First-principles data

Compound & Space group & System & Functional & Remark & Result \\
\hline
GaInLa$_{2}$O$_{6}$ & P2$_{1}$/c, monoclinic & - & r²SCAN & - & centroid of the La-projected phonon DOS 131 cm⁻¹; centroid of the In-projected phonon DOS 188 cm⁻¹; centroid of the Ga-projected phonon DOS 227 cm⁻¹; centroid of the O-projected phonon DOS 384 cm⁻¹ \\
MgAuF5 & P-1 & - & r²SCAN & - & specific heat capacity at constant volume c$_{V}$ (T = 298 K) 0.452 J g⁻¹ K⁻¹ \\
Y$_{2}$TeS & R3m, rhombohedral & - & r2SCAN+rVV10 & - & mean Bader charge on yttrium atoms 1.63 e; mean Bader charge on tellurium atoms -1.40 e; mean Bader charge on sulfur atoms -1.86 e \\
BiLiF$_{4}$ & I4$_{1}$/a, tetragonal & - & r²SCAN & - & centroid of the Li-projected phonon DOS 394 cm⁻¹; centroid of the Bi-projected phonon DOS 106 cm⁻¹; centroid of the F-projected phonon DOS 242 cm⁻¹ \\
Ga$_{7}$AgMg$_{2}$ & P$\bar{4}$m2, tetragonal & - & r²SCAN & - & hyperbolic window width 0.00 eV; mean imaginary part of the interband dielectric function from 800 to 2500 nm 44 \\
cubic HfO$_{2}$(111) with a hexagonal Cd(0001) overlayer & - & - & r2SCAN+rVV10 with HSE06 band edges & this method failed a lab check: a barrier's change between two metals on one substrate & Φ$_{Bn}$ 1.23 eV; Φ$_{Bp}$ 4.20 eV \\
Rb3PO3S & R3c & - & r²SCAN & - & basal-plane hole effective mass 15 m₀; hole effective mass along [001] 40 m₀ \\
Ag$_{3}$PTe$_{4}$ & Pmn2$_{1}$, orthorhombic & - & HSE06 & - & net magnetic moment μ 0.0 μB per atom \\
Al$_{5}$Ag$_{4}$Ca$_{2}$ & Fmmm, orthorhombic & - & r²SCAN & - & mean Bader charge on calcium atoms 1.40 e; mean Bader charge on silver atoms -1.41 e; mean Bader charge on aluminum atoms 0.57 e \\
Ag$_{3}$KSe$_{2}$ & C2/m, monoclinic & - & r²SCAN & - & average QTAIM atomic volume of K 22.4 Å³; average QTAIM atomic volume of Ag 19.8 Å³; average QTAIM atomic volume of Se 31.7 Å³ \\
GeNi$_{3}$Si$_{2}$ & P4mm, tetragonal & fixed PtNi$_{3}$Si$_{2}$ cell & r²SCAN & - & DOS within ~0.2 eV of E$_{F}$ 0.441 states/eV per atom; isotropically averaged Drude plasma energy 5.269 eV; ab-plane unscreened plasma frequency 5.029 eV; bare c-axis plasma frequency ω$_{p}$,c 5.718 eV; directionally averaged resistivity–mean free path product 10.27 10⁻¹⁶ Ω m²; ab-plane ρ × λ 11.39 10⁻¹⁶ Ω m² \\
AgCrBr4 & P2/m & - & r2SCAN+U+rVV10 & - & effective mass of electrons 2.80 m₀ \\